{"formula": "yttrium chloride", "sg": "Pm-3m", "xc": "PBEsol", "volume of the conventional unit cell [Å³]": 142.0, "number of atoms in the cell": 4}
{"formula": "Au2PtAl", "sg": "P4mm", "xc": "r2SCAN", "volume of the conventional unit cell [Å³]": 64.16, "number of atoms in the cell": 4}
{"formula": "CdTl4Sb4S", "sg": "R3m", "xc": "optB88-vdW", "volume of the conventional unit cell (hexagonal axes) [Å³]": 1115, "number of formula units Z": 3}
{"formula": "ordered In0.25Ga0.75P0.75Sb0.25", "sg": "P3m1", "xc": "PBEsol", "volume of the conventional unit cell (8 atoms) [Å³]": 187.5, "volume per atom [Å³]": 23.44}
{"formula": "Ag2CdSnS2Se2", "sg": "P1", "xc": "PET-OMAD-S (machine-learned potential)", "volume of the conventional unit cell [Å³]": 610.3, "number of formula units Z": 3}
{"formula": "face-centered cubic cobalt", "xc": "PBE", "volume of the conventional unit cell [Å³]": 43.54, "number of atoms in the cell": 4}
{"formula": "In3AlNSb3", "sg": "Amm2", "xc": "LDA", "volume of the conventional unit cell (16 atoms) [Å³]": 431.6}
{"formula": "Mg3PdAu8", "sg": "P-4m2", "xc": "SevenNet-l3i5 (machine-learned potential)", "volume of the conventional unit cell (Z = 1) [Å³]": 235.5}
{"formula": "Nb3Ir3SnGeSi2", "sg": "Pm", "xc": "rev-vdW-DF2", "volume of the conventional unit cell (Z = 1) [Å³]": 174.6}
{"formula": "InGa2AlO6", "sg": "R3", "xc": "MACE-MPA-0 (machine-learned potential)", "volume of the conventional unit cell (hexagonal axes) [Å³]": 312.1, "number of formula units Z": 3}
{"formula": "bismuth niobate", "sg": "P2/c", "xc": "r2SCAN", "volume of the conventional unit cell [Å³]": 158.8, "number of atoms in the cell": 12, "volume per atom [Å³]": 13.23}
{"formula": "Mg2ZnO3", "sg": "C2/m", "xc": "rigid-ion Morse (force field)", "volume of the conventional unit cell (Z = 2) [Å³]": 112.4, "volume per atom [Å³]": 9.366}
{"formula": "ZnHg2TeSSe", "sg": "P21", "xc": "r2SCAN", "volume of the conventional unit cell (Z = 2) [Å³]": 331.5}
{"formula": "Li2ZnTiH8", "sg": "P-1", "xc": "PBEsol", "volume of the conventional unit cell [Å³]": 196.4, "number of atoms in the cell": 24}
{"formula": "Ti2MoPd", "sg": "P4/mmm", "xc": "PET-MAD-S 1.6 (machine-learned potential)", "volume of the conventional unit cell [Å³]": 62.77, "number of atoms in the cell": 4}
{"formula": "ZnHfN2", "sg": "P63mc", "xc": "r2SCAN+rVV10", "volume of the conventional unit cell [Å³]": 95.76, "number of formula units Z": 2}